According to GGA-PBE, Ba2FeNbO6 (P4/mmm) (remark: other calculations of this phase find no net moment) has a total spin moment of 4.29 μB/formula unit.
According to r2SCAN+D4, chalcopyrite As2GeZn has a total spin moment of 0.00 μB/formula unit.
At the r²SCAN level, ZnPtV2O8 (C2/m) shows a total spin moment of 0.00 μB/formula unit.
At the mTASK level, Co2Rh3Ru (P3m1) (remark: another spin order may be lower) shows a total spin moment of 4.93 μB/formula unit.
At the r2SCAN+U level, Li2Ni(CO3)2 (P21/c) shows a total spin moment of 2.00 μB/formula unit.
According to r2SCAN+rVV10, Pr3NbSb5 (P63/mcm) (remark: 4f moments left out) has a total spin moment of 0.00 μB/formula unit.
According to r2SCAN+D4, trigonal Bi2Pt (P31m) has a total spin moment of 0.00 μB/formula unit.
According to GGA-PBE, Li2HfO3 (C2/c) has a total spin moment of 0.00 μB/formula unit.
According to r2SCAN+rVV10, BiO3Rb (R-3) has a total spin moment of 0.00 μB/formula unit.
At the r²SCAN level, CuOZr6 (P-1) shows a total spin moment of 0.00 μB/formula unit.
According to PBEsol+U, AuCoNa2O4 (Amm2) (remark: not the ground state) has a total spin moment of 4.00 μB/formula unit.
According to PBE+U, Cr3Fe3Na4O12 (F222) (remark: another spin order may be lower) has a total spin moment of 22.0 μB/formula unit.